Simulation summary

r2SCAN meta-GGA predicts that ZnSrSi (P6_3/mmc) has a magnetic moment of 0.00 μB per atom. WC predicts that Fe2YLaCSi2 (Cm) has a density of states within about 0.2 eV of the Fermi level of 0.449 states/eV per atom. Stillinger-Weber (force field) predicts that Zn3Hg2Se4Te (R3m) has an elastic constant C44 of 21.15 GPa, a Poisson's ratio (Hill average) of 0.325, a longitudinal speed of sound in a polycrystal of 3.821 km/s, a transverse speed of sound in a polycrystal of 1.944 km/s and an elastic Debye temperature of 219.1 K. r2SCAN meta-GGA gives CsTlSe2O8 (R-3) a calculated band gap of 2.73 eV.